Calculated properties

tetragonal BaLi2GeS4 (space group I-42m) was studied in r2SCAN, where its energy above hull equals 0.0 meV/atom, its cohesive energy equals 4.07 eV/atom and its density equals 3.23 g/cm³. As measured, it has a density of 3.303 g/cm³ (tetragonal, X-ray density).
Within r2SCAN, SrGaO(BO3) (space group Pbam) is found to have a field gradient Vzz (Ga) of -3.87 ×10²¹ V/m², a field gradient's asymmetry (Ga) of 0.48, a quadrupole coupling size (Ga) of 16.0 MHz and a highest NQR line (Ga) of 8.31 MHz.
cubic AlCuPtSc (space group F-43m) was studied in WC, where its density of states within about 0.2 eV of the Fermi level equals 0.484 states/eV per atom and its mean Fermi velocity equals 5.530 10⁵ m/s.
Within r2SCAN, orthorhombic ordered Hf0.75Ti0.25Ru (space group Pmmm) is found to have a states at the Fermi level of 0.20 per eV per atom.
La3Se4 on 3C-SiC(001) was studied in r2SCAN, where its interface energy equals 2.36 J/m².
Within r2SCAN+U, Fe2OF2 (space group C2/c) is found to have a largest spin moment within a sphere of 3.40 μB, a mean spin splitting in the top 1 eV of filled states of 0.026 eV, a mean spin splitting in the bottom 1 eV of empty states of 0.052 eV and a best other order less best altermagnet of 4.8 meV per magnetic atom.
monoclinic BaNiS2O8 (space group C2/m) (at 300 kelvin) was studied in r2SCAN+U, where its frequency below which heat is carried in 100 nm grains (90%) equals 263 cm-1.
hexagonal K3Rb3Te4S2 (space group P-62m) was studied in r2SCAN+rVV10, where its quadrupole coupling size (S) equals 48.5 MHz and its highest NQR line (S) equals 24.2 MHz.
trigonal IrCoSb2 (space group P-3m1) was studied in HSE06, where its sizes of the largest moments within atomic spheres (Co) equals 1.80 μB.
wurtzite CdO (space group P63mc) was studied in r2SCAN, where its mean Bader basin volume (Cd) equals 17.6 Å³ and its mean Bader basin volume (O) equals 14.9 Å³.
Within r2SCAN, trigonal V2Zn3Pb3PoO14 (space group P321) is found to have an energy above hull of 11 meV/atom, a cohesive energy of 4.52 eV/atom, a density of 6.62 g/cm³ and a formation energy with spin-orbit coupling of -1.659 eV/atom.
Within r2SCAN, rhombohedral GaCu2Ba (space group R-3m) (remark: metallic, and in good metals electrons carry most of the heat) is found to have an electronic thermal conductivity by Wiedemann Franz at 300 K of 33 W/(m K), a bulk over shear modulus of 2.48, a longitudinal sound speed of 3.73 km/s, a transverse sound speed of 1.91 km/s, a mean sound speed of 2.14 km/s, a Debye temperature of 226 K and a minimum lattice thermal conductivity of 0.53 W/(m K).
Within r2SCAN, LaCu3Ru4O12 (space group Im-3) is found to have a shear modulus of 90.4 GPa, a Young's modulus of 240 GPa, a Poisson ratio of 0.33, a density of 7.37 g/cm³, a hydrostatic bulk modulus of 234 GPa and a universal anisotropy index of 0.30.
rhombohedral Ga2In5P3Sb4 (space group R3m) was studied in PBEsol, where its volume equals 29.0 Å³/atom.
Within r2SCAN, monoclinic Au2Y6S (space group P21/c) is found to have a states at the Fermi level of 0.77 per eV per atom.
Within r2SCAN, triclinic PbC4NH5S2 (space group P-1) is found to have a bulk modulus of 15 GPa.